| formula | space group | case | theory | work function [eV] |
|---|---|---|---|---|
| Zr2CBr2(0001) surface | P-3m1 | - | r2SCAN+D4 | 4.03 |
| Fe2VSn | Fm-3m | (111) surface, ending in Fe over V | r²SCAN | 3.80 |
| Sc3Rh5B2(210) surface | P4/mbm | terminated by Sc2Rh (out of Sc3Rh3), with Sc beneath | r²SCAN | 3.64 |
| In3Te2(0001) surface | R-3m | - | r²SCAN | 4.22 |
| V5Ga3(100) surface | I-4m2 | 3.6 Å thick film | HSE | 4.06 |
| Y4SiGeS2(100) surface | I-4m2 | 14.1 Å thick film | HSE | 3.82 |
| Sc5As4Te(010) surface | Immm | - | r²SCAN | 3.79 |
| CeRh2P2(001) surface | P4/nmm | terminated by half a plane of P, with Ce beneath | r²SCAN | 3.99 |
| MgCoGe(001) surface | P4/nmm | Mg-terminated, with Ge beneath | r²SCAN | 3.34 |
| Pr2BiO2(103) surface | I4/mmm | O-terminated, with Pr2Bi beneath | r²SCAN | 3.55 |
| Ca3Ni4Si4(211) surface | I-43m | terminated by NiSi (out of CaNiSi), with 2 Ni beneath | r²SCAN | 3.96 |
| Au5Ag | - | (10-10) slab, ~9 Å slab cut parallel to {11-20} of the hexagonal parent structure, with Cu occupying the outermost Au sites | HSE | 4.25 |
| Sr5Cr5O14(11-20) surface | R-3m | - | r²SCAN | 4.32 |
| PrNi4B(10-11) surface | P6/mmm | Ni-terminated, with Ni and 2 Ni beneath | r²SCAN | 4.49 |
| MoCu(110) surface | P4/mmm | 7.2 Å thick film | optB86b-vdW | 4.46 |
| Nb2V2C3 | C2/m | (101) surface | r²SCAN | 3.61 |